Simulation summary

- Nb6MoRu3 (P21/m): DFT (r2SCAN) states at the Fermi level per eV per atom of its element (Nb 4d) 0.34, states at the Fermi level per eV per atom of its element (Mo 4d) 0.31, states at the Fermi level per eV per atom of its element (Ru 4d) 0.35
- Mg5Pd2AuIn2 (P4/mbm): DFT (r2SCAN) absorption of a small sphere in water (400 to 700 nm) 14 μm²/μm³, absorption of a small sphere in water (700 to 1350 nm) 1.6 μm²/μm³
- tetragonal MnF2(110)/tetragonal ZnF2(110) junction: r2SCAN+rVV10 with HSE06 band edges valence offset (film less substrate) 2.14 eV, conduction offset (film less substrate) 0.808 eV
- Zr2Ru3Sn intermetallic (P-3m1): hybrid DFT (HSE06) theoretical smallest direct gap 0.776 eV, hole mass (harmonic mean over directions) 0.204 m_e
- TiS2 (titanium disulfide) (P63/mmc): r2SCAN+rVV10 (remark: elastically unstable) elastic constant (C11) 142 GPa, elastic constant (C12) 28.5 GPa, elastic constant (C13) 6.3 GPa, elastic constant (C33) 30.8 GPa, elastic constant (C44) -5.1 GPa
- YCl2F (Immm): r2SCAN+rVV10 electron mass (along a) 0.49 m_e, electron mass (along c) 0.82 m_e, electron mass (along b) 3.1 m_e
- magnesium palladium platinum phosphide Mg2Pd2Pt4P (I4/mmm): DFT (r2SCAN) field gradient Vzz (Mg) -0.26 ×10²¹ V/m², field gradient's asymmetry (Mg) 0.00, quadrupole coupling size (Mg) 1.24 MHz, highest NQR line (Mg) 0.373 MHz, field gradient Vzz (P) 1.89 ×10²¹ V/m², field gradient's asymmetry (P) 0.00
- dysprosium cobalt silicide DyCoSi (Pnma): DFT (r2SCAN) elastic constant (C44) 89.5 GPa, elastic constant (C55) 64.5 GPa, elastic constant (C66) 87.7 GPa
- TiTa5Sn2 intermetallic (P-4m2): DFT (r2SCAN) energy of formation -0.1 eV/atom
- nickel platinum oxide NiPtO4 (Cmmm): r2SCAN+U elastic constant (C11) 447 GPa, elastic constant (C12) 43.0 GPa, elastic constant (C13) 102 GPa, elastic constant (C22) 255 GPa, elastic constant (C23) 142 GPa, elastic constant (C33) 437 GPa
- monoclinic ZrO2(110)/orthorhombic BaGeO3(001) junction: r2SCAN+rVV10 with HSE06 band edges valence offset (film less substrate) 1.16 eV, conduction offset (film less substrate) 0.86 eV
- BaAsS3 (Pna21): r2SCAN+rVV10 states at the Fermi level per eV per atom of its element (Ba 5d) 0.024, states at the Fermi level per eV per atom of its element (As 4s) 0.092, states at the Fermi level per eV per atom of its element (As 4p) 0.14, states at the Fermi level per eV per atom of its element (S 3p) 0.17